Simulation summary

HSE06+BSE predicts that AlAsO4 in F-43m has a lowest direct exciton binding energy of 1.991 eV and a BSE refractive index at 589 nm of 1.532. Measurements on AlAsO4 (trigonal, P3121) find a refractive index of 1.596 (at 589.6 nm).